compound & symmetry & case & theory & result \\
\hline
monoclinic NaInP2S7 & #5 & - & HSE06 hybrid DFT & calculated VBM–CBM gap 3.00 eV \\
tetragonal AuZnAl4 & #123 & - & r2SCAN meta-GGA & σ_abs/V for a small spherical nanoparticle in water at λ = 400–700 nm 7.1 μm²/μm³; σ_abs/V for a small spherical nanoparticle in water at λ = 700–1350 nm 8.9 μm²/μm³ \\
orthorhombic Ba3Ge5(110) surface & #63 & outermost layer Ge, subsurface Ba & r2SCAN meta-GGA & out-of-plane displacement of outer germanium atoms (positive away from the slab centre) -0.12 Å \\
monoclinic Ca2HfSnO6 & #14 & - & r2SCAN meta-GGA & elastic tensor component C44 101 GPa; elastic tensor component C55 86.6 GPa; elastic tensor component C66 101 GPa; elastic tensor component C15 1.3 GPa; elastic tensor component C25 1.2 GPa; elastic tensor component C35 -0.8 GPa \\
trigonal NaSrLaH6 & #143 & - & r2SCAN meta-GGA & ΔE_hull 10 meV/atom; atomisation energy per atom 2.90 eV/atom; calculated density 3.39 g/cm^3 \\
orthorhombic BaAg6Sn6 & #71 & - & r2SCAN meta-GGA & absorptive part of the interband relative permittivity at 3 eV 13; absorptive part of the interband relative permittivity at 5 eV 3.8 \\
tetragonal Co2RhAl3 & #123 & - & r2SCAN meta-GGA & bare intraband plasma frequency ħω_p 4.13 eV; minimum principal-axis bare plasma energy ħω_p,min 3.21 eV; lowest plasmon energy 20.59 eV; solar absorptivity of the opaque material 47 %; VLT (10 nm film) 31 %; hyperbolic bandwidth 0.00 eV \\
LaMn4Si2 & P42/mnm & - & r2SCAN meta-GGA & elastic shear modulus 63 GPa; Young's modulus 151 GPa \\
monoclinic NbW6Mo3 & #11 & - & r2SCAN meta-GGA & DOS at the Fermi level 0.40 per eV per atom \\
tetragonal ScRu5Al4 & #123 & - & r2SCAN meta-GGA & σ_abs/V for a small spherical nanoparticle in water at λ = 400–700 nm 22 μm²/μm³; σ_abs/V for a small spherical nanoparticle in water at λ = 700–1350 nm 5.0 μm²/μm³ \\
NaBaLaBr6 & P3 & -0.5% biaxial strain in the (0001) plane & HSE06 hybrid DFT & mean atomic volume 30.8 Å³ per atom \\
Cs2CeInCl6 & Pmmn & - & r2SCAN+U & ⟨q_Bader⟩(Cs) 0.90 e; ⟨q_Bader⟩(Ce) 2.07 e; ⟨q_Bader⟩(In) 0.82 e; ⟨q_Bader⟩(Cl) -0.78 e \\